Calculations on CsCl-type ScCd with PET-OMat-S (machine-learned potential) yield a conventional cell volume (2 atoms) of 44.56 Å³ and a volume per atom of 22.28 Å³.